First-principles data

formula; symmetry; method; result
Sn2PtBa2; C2/m, monoclinic; r2SCAN; "bare conduction-electron plasma energy Ep 2.70 eV; lowest bare plasma energy over all polarisations 1.46 eV; lowest plasmon energy 10.63 eV; absorptance averaged over the solar spectrum in the opaque limit 54 %; luminous transmittance T_lum for a 10 nm thin film 36 %; width of the hyperbolic region 0.00 eV"
CuPdRuGe; F-43m, cubic; r2SCAN; "bare conduction-electron plasma energy Ep 5.04 eV; lowest plasmon energy 19.15 eV; plasmonic figure of merit −ε′/ε″ at 633 nm 0.02; absorptance averaged over the solar spectrum in the opaque limit 44 %; luminous transmittance T_lum for a 10 nm thin film 29 %; average interband contribution to Im(ε) in the 800–2500 nm range 28"
Nb2MoB6; P6/mmm; r2SCAN; "bare conduction-electron plasma energy Ep 5.89 eV; lowest bare plasma energy over all polarisations 5.76 eV; lowest plasmon energy 23.75 eV; plasmonic figure of merit −ε′/ε″ at 633 nm 0.59; absorptance averaged over the solar spectrum in the opaque limit 25 %; luminous transmittance T_lum for a 10 nm thin film 19 %"
LaSbS; P4/nmm; r²SCAN+rVV10; "bare conduction-electron plasma energy Ep 4.79 eV; lowest bare plasma energy over all polarisations 0.33 eV; absorptance averaged over the solar spectrum in the opaque limit 50 %; average interband contribution to Im(ε) in the 800–2500 nm range 6.1"
Cu4PdMg5; P4/mmm, tetragonal; r2SCAN; "bare conduction-electron plasma energy Ep 7.78 eV; lowest bare plasma energy over all polarisations 7.30 eV; lowest plasmon energy 11.84 eV; plasmonic figure of merit −ε′/ε″ at 633 nm 1.1; absorptance averaged over the solar spectrum in the opaque limit 18 %; luminous transmittance T_lum for a 10 nm thin film 28 %"
Ti2PTe; R3m, rhombohedral; r2SCAN; "bare conduction-electron plasma energy Ep 3.84 eV; lowest bare plasma energy over all polarisations 3.78 eV; lowest plasmon energy 19.11 eV; absorptance averaged over the solar spectrum in the opaque limit 50 %; luminous transmittance T_lum for a 10 nm thin film 34 %; width of the hyperbolic region 0.00 eV"
PtNiFeMo; I-4m2, tetragonal; r2SCAN; "bare conduction-electron plasma energy Ep 3.90 eV; lowest bare plasma energy over all polarisations 3.39 eV; absorptance averaged over the solar spectrum in the opaque limit 37 %; luminous transmittance T_lum for a 10 nm thin film 14 %; width of the hyperbolic region 0.00 eV; average interband contribution to Im(ε) in the 800–2500 nm range 50"
YPt2Ge3; C2/m; r2SCAN; "bare conduction-electron plasma energy Ep 3.52 eV; lowest bare plasma energy over all polarisations 2.34 eV; lowest plasmon energy 17.52 eV; absorptance averaged over the solar spectrum in the opaque limit 42 %; luminous transmittance T_lum for a 10 nm thin film 19 %; width of the hyperbolic region 0.00 eV"